Calculated properties

With HISS, we obtain for Nb4Ti3Mo2 (P-3m1) a cell volume of 152.9 Å³ and a number of formula units Z of 1.
With PBEsol, we obtain for MgHg2Te3 (I-4m2) a cell volume of 410.2 Å³ and a number of atoms in the cell of 12.
With PBE, we obtain for Cd2ZnTe3 (I-4m2) a cell volume (Z = 2) of 406.9 Å³.
Calculations on InAuP2 (P-4m2) with PBE yield a cell volume of 92.25 Å³, a number of formula units Z of 1 and a volume per atom of 23.06 Å³.
With r2SCAN, we obtain for YNiHfN3 (Fddd) a cell volume of 1100 Å³ and a number of formula units Z of 16.
Calculations on Au2Zn3Ga (Pmc2_1) with r2SCAN yield a cell volume (Z = 2) of 196.2 Å³.
With r2SCAN, we obtain for LiScCu2Al4 (I4/mmm) a cell volume of 244.0 Å³ and a number of atoms in the cell of 16.
With BLYP, we obtain for Sr2Ni3Pd3Sn (P1) a cell volume of 180.3 Å³, a number of formula units Z of 1 and a volume per atom of 20.03 Å³.